First-principles data

crystal; space group; system; theory; result
Na2Hf(OH)6(01-12); R-3; H-terminated, with O and Na beneath, from the bulk band edges; r2SCAN+rVV10; conduction band minimum below the vacuum level 0.31 eV
Er3O2F5; Pnma; at 600 K; DFT (r2SCAN); "frequency below which phonons contribute 50% of κL 54 cm^-1; frequency below which phonons contribute 90% of κL 190 cm^-1"
gamma-Zn3(PO4)2; -; -; DFT (r2SCAN); "main component Vzz of the EFG tensor at P -0.88 ×10²¹ V/m²; asymmetry parameter of the electric field gradient at P 0.54"
Ga2S2Se; Cc; -; DFT (r2SCAN); lowest zone-center optical phonon frequency (negative if imaginary) 65.27 cm^-1